Simulation summary

Ba2WCuO6 in I4/mmm, #139 was studied in GGA-PBEsol, where its conventional cell volume (20 atoms) equals 264.8 Å³.

Within GGA-PBEsol, GaInO3 in R-3, #148 is found to have a cell volume (hexagonal axes) of 333.7 Å³ and a number of atoms in the cell of 30.

KYCdO3 in Cmcm, #63 was studied in r2SCAN+rVV10, where its volume of the conventional unit cell (24 atoms) equals 438.0 Å³.

CaYB2Se6 in R-3, #148 was studied in GGA-PBEsol, where its unit cell volume (hexagonal axes, Z = 3) equals 768.9 Å³ and its volume per atom equals 25.63 Å³.

Within GGA-PBEsol, CsKC2 in Pnma is found to have a volume of the unit cell of 421.0 Å³, a number of atoms in the cell of 16 and a volume per atom of 26.31 Å³.

TiSi2C2Sn in Imm2 was studied in MACE-MPA-0 (machine-learned potential), where its cell volume V equals 179.1 Å³, its number of atoms in the cell equals 12 and its volume per atom equals 14.92 Å³.

Sc6FeTe2 in P-62m, #189 was studied in GGA-PBEsol, where its unit-cell volume equals 187.9 Å³ and its number of formula units Z equals 1.

Within r²SCAN, MgCd4S3Te2 in R3m, #160 is found to have a unit-cell volume (hexagonal axes) of 863.7 Å³, a number of formula units Z of 3 and a volume per atom of 28.79 Å³.

Within HSE06+D3, Cs4K3NaW4S16 in P1, #1 is found to have a cell volume V (28 atoms) of 797.2 Å³ and a volume per atom of 28.47 Å³.

Within r2SCANh, HfTiCoH4 in R3m is found to have a cell volume V (hexagonal axes, Z = 3) of 193.0 Å³.

Within PET-OMAD-S (machine-learned potential), HfGeSi4N8 in Pm, #6 is found to have a unit cell volume of 163.5 Å³ and a number of formula units Z of 1.

Within GGA-PBEsol, RhCo3Ni2Cu6 in I4/mmm, #139 is found to have a unit cell volume of 268.8 Å³ and a number of atoms in the cell of 24.

Within r²SCAN, YMg2Pt2 in I4/mmm, #139 is found to have a cell volume V (Z = 2) of 198.2 Å³ and a volume per atom of 19.82 Å³.

Within TM, ordered WGe0.5Si1.5 in P4/nmm, #129 is found to have a unit-cell volume of 164.2 Å³, a number of atoms in the cell of 12 and a volume per atom of 13.69 Å³.

Within MACE-MPA-0 (machine-learned potential), Na2BiSbSe4 in Imma is found to have a unit cell volume (32 atoms) of 863.7 Å³.

Within r²SCAN, CsNaMgO2 in C2/c, #15 is found to have a volume of the conventional unit cell (Z = 4) of 334.2 Å³.

Ni4TeO8 in C2/m, #12 was studied in r²SCAN, where its unit cell volume equals 281.6 Å³ and its number of formula units Z equals 2.

GeSi3 in R3m, #160 was studied in GGA-PBEsol, where its cell volume (hexagonal axes) equals 247.6 Å³ and its number of formula units Z equals 3.

ordered Ta0.4Nb0.6N in C2/m, #12 was studied in GGA-PBEsol, where its unit cell volume (20 atoms) equals 210.3 Å³ and its volume per atom equals 10.52 Å³.

CePaCo2P2 in P-3m1, #164 was studied in r²SCAN, where its unit-cell volume equals 101.8 Å³, its number of atoms in the cell equals 6 and its volume per atom equals 16.97 Å³.

ThCr2Si2-type Ni2KSe2 in I4/mmm, #139 was studied in GGA-PBE, where its unit cell volume (Z = 2) equals 205.7 Å³ and its volume per atom equals 20.57 Å³.

Tl3Zn2NiF9 in P-3m1, #164 was studied in r2SCAN+U, where its cell volume V equals 208.4 Å³, its number of atoms in the cell equals 15 and its volume per atom equals 13.89 Å³.

Within r2SCAN+rVV10, Ag2HgGeTeSe3 in Cm, #8 is found to have a cell volume (16 atoms) of 433.9 Å³ and a volume per atom of 27.12 Å³.

Within PBEsol, at 300 K with vibrations, on the crystal relaxed again in that, MAX-phase Cr2AlC is found to have a volume of the unit cell of 87.20 Å³ and a number of formula units Z of 2.